Crystal & Space group & Method & Remark & Magnetic moment [μB per formula unit] \\
\hline
AlNa3As2 & #72 & r²SCAN & - & 0.00 \\
Pu3PbK4O12 & #229 & r²SCAN & - & 6.0 \\
ilmenite-type SnCaO3 & - & rev-vdW-DF2 & - & 0.00 \\
BaAl2 & P6/mmm & r²SCAN & - & 0.00 \\
inverse spinel Ga2NiO4 & #74 & PBE+U & - & 0.00 \\
Sn3O2F2 & #36 & r²SCAN & - & 0.00 \\
Ba2Al2S5 & C2/c & HSE06 & - & 0.00 \\
cubic perovskite KMnF3 & Pm-3m & PBE & in its own antiferromagnetic order & 0.00 \\
Hf2ScN2 & #71 & r²SCAN & - & 0.00 \\
Co12FeMn3 & #123 & LDA & another spin order may be lower & 7.45 \\
MgTiCu2 & P4/mmm & AM05 & - & 0.40 \\
Cs3GaPu2Br9 & P-3m1 & r2SCAN+rVV10 & - & 0.00 \\
cubic Laves phase Al2La & - & r²SCAN & - & 0.00 \\
Ga2Zn3RhNi6 & #1 & r²SCAN & - & 0.00 \\
AuCu2CoReGe & #139 & r²SCAN & - & 0.00 \\
MoLi4O5 & #79 & r2SCAN+U & - & 0.00 \\
TaTe & P4/nmm & r2SCAN+rVV10 & - & 0.00 \\
FeAu4 & I4/mmm & r²SCAN & - & 3.22 \\
WHfN2 & #194 & r²SCAN & - & 0.00 \\
MoCs2OBr5 & #107 & r2SCAN+rVV10 & another spin order may be lower & 1.00 \\
TlSbAs2O6 & P-3m1 & r2SCAN+rVV10 & - & 0.00 \\
MoVLiO6 & #10 & r²SCAN & - & 0.00 \\
Rh4Mg3As & #229 & r²SCAN & - & 0.00 \\
Ba3CaIr2O8 & P-3m1 & PBEsol & - & 0.22 \\
Co2CsSb2 & #139 & r²SCAN & - & 0.00 \\
Hf2Ni2Si3 & Cmcm & r²SCAN & - & 0.00 \\
Ru4Ca3Ge4 & #217 & r²SCAN & - & 0.00 \\
TiYN2 & #85 & r²SCAN & - & 0.00 \\
Rb2LiIrBr6 & Fm-3m & r2SCAN+rVV10 & - & 0.00 \\
Ni2PtMn & #12 & PBE & another spin order may be lower & 5.10 \\
W4Ta5 & #139 & r2SCAN+rVV10 & - & 0.00 \\
NbSeS & #186 & optB86b-vdW & - & 0.00 \\